DFT results

Ca2RhPd3Ge4 (space group P-4m2)
functional: r²SCAN
remark: metallic, and in good metals electrons carry most of the heat
B/G ratio: 2.91
speed of longitudinal sound waves: 4.68 km s⁻¹
v<sub>t</sub>: 2.27 km s⁻¹
average elastic wave velocity v<sub>m</sub>: 2.55 km s⁻¹
Debye temperature: 288 K
κ<sub>L</sub>,min: 0.74 W/(m·K)

triclinic C<sub>5</sub>H<sub>6</sub>N<sub>4</sub> (space group P-1)
functional: r2SCAN+rVV10
B/G ratio: 1.94
speed of longitudinal sound waves: 4.16 km s⁻¹
v<sub>t</sub>: 2.30 km s⁻¹
average elastic wave velocity v<sub>m</sub>: 2.56 km s⁻¹
Debye temperature: 368 K
κ<sub>L</sub>,min: 1.1 W/(m·K)

tetragonal Ru<sub>2</sub>CaSi<sub>2</sub> (space group I4/mmm)
functional: r²SCAN
remark: metallic, and in good metals electrons carry most of the heat
B/G ratio: 1.69
speed of longitudinal sound waves: 6.18 km s⁻¹
v<sub>t</sub>: 3.55 km s⁻¹
average elastic wave velocity v<sub>m</sub>: 3.94 km s⁻¹
Debye temperature: 458 K
κ<sub>L</sub>,min: 1.1 W/(m·K)

triclinic C<sub>12</sub>H<sub>16</sub>CuN<sub>2</sub>O<sub>8</sub> (space group P-1)
functional: r2SCAN+rVV10
B/G ratio: 3.26
speed of longitudinal sound waves: 4.68 km s⁻¹
v<sub>t</sub>: 2.18 km s⁻¹
average elastic wave velocity v<sub>m</sub>: 2.46 km s⁻¹
Debye temperature: 358 K
κ<sub>L</sub>,min: 1.2 W/(m·K)

trigonal BaGeTeO<sub>6</sub> (space group P-31c)
functional: r²SCAN
B/G ratio: 2.15
speed of longitudinal sound waves: 5.62 km s⁻¹
v<sub>t</sub>: 3.01 km s⁻¹
average elastic wave velocity v<sub>m</sub>: 3.37 km s⁻¹
Debye temperature: 409 K
κ<sub>L</sub>,min: 1.1 W/(m·K)

monoclinic Zn<sub>3</sub>Pt<sub>4</sub>Mn<sub>2</sub> (space group C2/m)
functional: r²SCAN
remark: metallic, and in good metals electrons carry most of the heat
B/G ratio: 2.99
speed of longitudinal sound waves: 4.23 km s⁻¹
v<sub>t</sub>: 2.04 km s⁻¹
average elastic wave velocity v<sub>m</sub>: 2.29 km s⁻¹
Debye temperature: 280 K
κ<sub>L</sub>,min: 0.78 W/(m·K)

monoclinic WTi (space group P2<sub>1</sub>/m)
functional: r²SCAN
B/G ratio: 3.58
Debye temperature: 280 K
κ<sub>L</sub>,min: 0.78 W/(m·K)

orthorhombic BeNaB<sub>3</sub>O<sub>6</sub> (space group Pna2<sub>1</sub>)
functional: r²SCAN
B/G ratio: 1.63
speed of longitudinal sound waves: 4.81 km s⁻¹
v<sub>t</sub>: 2.79 km s⁻¹
average elastic wave velocity v<sub>m</sub>: 3.10 km s⁻¹
Debye temperature: 418 K
κ<sub>L</sub>,min: 1.2 W/(m·K)